C12H36GaI3O6S6 (space group R-3)
functional: r2SCAN+rVV10
formation energy: -0.34 eV/atom

MgLiAgTiSe4 (space group I-4)
functional: PET-MAD-S 1.6 (machine-learned potential)
formation energy: -1.10 eV/atom

Cs4H3Br (space group Pmmm)
functional: r2SCAN
formation energy: -0.70 eV/atom

GePb2 (space group P-3m1)
functional: PET-OMat-S (machine-learned potential)
formation energy: 0.20 eV/atom

BaAs2F8 (space group C2/m)
functional: LDA
remark: doubtful: it includes the strain energy of another functional's geometry
formation energy: -2.74 eV/atom

SrCaS2 (space group P4/nmm)
functional: r2SCAN+rVV10
formation energy: -2.46 eV/atom

HfZrB4 (space group P6/mmm)
functional: r2SCAN
formation energy: -1.07 eV/atom

FeBe4Ge (space group F-43m)
functional: r2SCAN
formation energy: 0.02 eV/atom

Fe6Ge2B (space group P-62m)
functional: r2SCAN
formation energy: -0.10 eV/atom

Cu2SnF8 (space group C2/m)
functional: r2SCAN
formation energy: -2.18 eV/atom

3C-GaP
functional: HSE06+D3
formation energy: -0.51 eV/atom
lab value: formation enthalpy = -101 kJ/mol

La2Pt3Ga2 (space group Cmcm)
functional: r2SCAN
formation energy: -1.14 eV/atom

xenotime YPO4
functional: vdW-DF-cx
formation energy: -3.15 eV/atom

Ti4Ir3 (space group P-1)
functional: PBEsol
formation energy: -0.79 eV/atom

Ga4SbSe3 (space group I4/mmm)
functional: r2SCAN
formation energy: -0.31 eV/atom

Mn2TiTe6 (space group C2/m)
functional: r2SCAN+rVV10
formation energy: -0.52 eV/atom

Ti2CN (space group Pmmn)
functional: MS0
remark: doubtful: it includes the strain energy of another functional's geometry
formation energy: -1.40 eV/atom

CsCdBiCl6 (space group P312)
functional: AM05
remark: doubtful: it includes the strain energy of another functional's geometry
formation energy: -1.26 eV/atom

LiRuBr6 (space group C2/m)
functional: r2SCAN+rVV10
formation energy: -0.60 eV/atom

PtAgCuAl3 (space group Pmm2)
functional: vdW-DF-cx
formation energy: -0.31 eV/atom

BiSbSSe2 (space group P3m1)
functional: RPA@r2SCAN
formation energy: -0.34 eV/atom

YScZn2 (space group Fm-3m)
functional: r2SCAN
formation energy: -0.38 eV/atom

SrIrCuGa (space group R3m)
functional: r2SCAN
formation energy: -0.40 eV/atom

ScAlP2 (space group Pmn2_1)
functional: r2SCAN+rVV10
formation energy: -1.19 eV/atom

Cu2HOCl (space group P4mm)
functional: RPA@r2SCAN
formation energy: -0.58 eV/atom

Mg2Al2S2Se3 (space group P-3m1)
functional: r2SCAN+D3(BJ)
formation energy: -1.36 eV/atom

InMnGe (space group P4/nmm)
functional: PBEsol
formation energy: 0.01 eV/atom

PdSnF6 (space group R-3)
functional: rSCAN
remark: doubtful: it includes the strain energy of another functional's geometry
formation energy: -2.11 eV/atom

Ca2AgAu3Ge4 (space group P-4m2)
functional: r2SCAN
formation energy: -0.41 eV/atom

LaTi0.75Co0.25O3 (space group Pnma), random alloy
functional: r2SCAN+U
formation energy: -3.41 eV/atom

Cu3Mg2SbO6 (space group P6322), no spin
functional: r2SCAN
formation energy: -1.71 eV/atom

La3CuGeSe7 (space group P6_3)
functional: HSEsol
formation energy: -1.64 eV/atom